Within HSE, HfAuGa (space group F-43m, no. 216) is found to have a theoretical least direct gap of 1.31 eV, a theoretical band gap with spin-orbit coupling of 0.71 eV and a theoretical least direct gap with spin-orbit coupling of 1.37 eV.

Within r2SCAN+rVV10, InGaAlSb3 (space group Imm2) (at 600 K) is found to have a frequency below which heat is carried in 100 nm grains (50%) of 49 cm-1 and a frequency below which heat is carried in 100 nm grains (90%) of 106 cm-1.

Within r²SCAN, HfZr4Ru (space group C2/m, no. 12) is found to have a nearest neighbours (Zr–Ru) of 2.65 Å and a nearest neighbours (Hf–Ru) of 3.00 Å.

Within r²SCAN, Pt2Cu3Zn (space group Cmmm) is found to have an electrons per atom (filled shells, Pt 5d) of 9.3, a band centre from the Fermi level (filled shells, Pt 5d) of -3.29 eV, an electrons per atom (filled shells, Cu 3d) of 9.8, a band centre from the Fermi level (filled shells, Cu 3d) of -2.70 eV, an electrons per atom (filled shells, Zn 3d) of 10 and a band centre from the Fermi level (filled shells, Zn 3d) of -7.47 eV.

Pb2Bi2Te4S (space group P-3m1, no. 164) was studied in r2SCAN+rVV10, where its field gradient Vzz (Pb) equals -0.60 ×10²¹ V/m², its field gradient's asymmetry (Pb) equals 0.00, its field gradient Vzz (Bi) equals 2.48 ×10²¹ V/m², its field gradient's asymmetry (Bi) equals 0.00, its quadrupole coupling size (Bi) equals 25.3 MHz and its highest NQR line (Bi) equals 4.21 MHz.

Within B3PW91, Zr2Pt2GeSn (space group R3m) is found to have a theoretical band gap of 1.9 eV.

Within r2SCAN+rVV10, P-3m1 Ta2C(01-11) on Fd-3m LaPt2(110) is found to have a work of separation of 3.25 J/m², a shortest distance across of 2.12 Å and a contact potential of 1.23 eV.

Within r2SCAN+D4, ordered Sb2Te1.5Se1.5 (space group R3m, no. 160) is found to have a volume of 30 Å³ per atom.

CuWN2 (space group P63/mmc) was studied in r²SCAN, where its density equals 10.08 g/cm³ and its energy above competing phases equals 141 meV/atom.

AgCu8 (space group I4/mmm, no. 139) was studied in GFN1-xTB (tight binding), where its lowest optical phonon at the zone centre (negative if imaginary) equals 73.34 cm⁻¹.

Ga on Hf's site next to Si on Hf's site in HfZrO4 (space group Pc) (an ordered alloy) was studied in r²SCAN (remark: the host may rearrange around Ga_Hf–Si_Hf(+1); the host may rearrange around Ga_Hf–Si_Hf(+2)), where its transition level above valence band (+2/+1) equals 0.00 eV.

Within r²SCAN, Sm3FeGaS7 (space group P63, no. 173) is found to have a shear modulus of 31.1 GPa, a Young's modulus of 80.5 GPa, a Poisson ratio of 0.29, a density of 5.19 g/cm³, a hydrostatic bulk modulus of 64.7 GPa and a universal anisotropy index of 0.11.

Within GGA-PBEsol, a bismuth atom occupying a manganese lattice site in Yb2MnSe4 (space group I41/amd, no. 141) (1 out of 4) is found to have a lattice constant a of 8.088 Å, a lattice constant c of 11.34 Å, a mean distance from the doped site to its 4 nearest neighbours of 2.733 Å and a change in volume per atom of 3.960 %.

Within HSE, Ba2VO4 (space group I4/mmm, no. 139) is found to have a volume of 15 Å³ per atom.

Within HSE06+BSE, C10H6Ga2F4N4 (space group C2/m, no. 12) (uniaxially strained by -1.5% along [001]) is found to have a binding energy of the lowest direct exciton of 1.425 eV, an energy of the lowest bright exciton of 3.626 eV and a refractive index at 589 nm with excitons of 1.841.

Within r2SCAN+U, FeAsO4 (ferric arsenate) (space group Imma, no. 74) is found to have a highest phonon frequency of 976 cm-1, a highest longitudinal phonon frequency at gamma of 974 cm-1, a mean phonon frequency of 406 cm-1, a Debye temperature of the mean phonon frequency of 779 K, a widest phonon gap of 70 cm-1 and a zero point energy of 75.5 meV/atom.

TaV2W2Si10 (space group I4/mmm, no. 139) was studied in r²SCAN, where its volume equals 13 Å³ per atom.

Within r²SCAN, GeO2 (germanium oxide) (space group I-4m2, no. 119) is found to have a gap slope with pressure of 34.2 meV/GPa, a theoretical gap slope with log volume of -0.92 eV, a theoretical least direct gap slope with log volume of -0.92 eV and a hydrostatic bulk modulus of 27.0 GPa. Measurements on GeO2 (amorphous) find a bulk modulus of 23.9 GPa.

A holmium atom occupying a silver lattice site in chalcopyrite silver aluminum diselenide was studied in r2SCAN with HSE06 band edges (remark: further charges may be stable; 4f levels left out), where its transition level above valence band (+2/0) equals 1.88 eV and its transition level below conduction band (+2/0) equals 0.42 eV.

Mg6GaSn (space group P4/mmm) was studied in r²SCAN, where its interband ε2 (0.5 eV) equals 36, its interband ε2 (0.75 eV) equals 20, its interband ε2 (1 eV) equals 25, its interband ε2 (1.25 eV) equals 47, its interband ε2 (1.5 eV) equals 32 and its interband ε2 (2 eV) equals 32.

Within r²SCAN, KInO2 (space group R-3m, no. 166) is found to have a shear modulus of 54 GPa and a Young's modulus of 139 GPa.

Within r²SCAN, Mn3FeIr12 (space group P4/mmm, no. 123) is found to have a mean Bader charge (Mn) of 1.03 e, a mean Bader charge (Fe) of 0.91 e and a mean Bader charge (Ir) of -0.33 e.

LaIn2BiTe4 (space group P2/m, no. 10) was studied in r²SCAN, where its energy of formation equals -0.7 eV per atom.

Within r2SCAN+rVV10 with HSE06 band edges, rhombohedral Ga2O3(01-12)/La2SiO5(100) is found to have a valence offset (film less substrate) of 0.33 eV and a conduction offset (film less substrate) of -1.28 eV.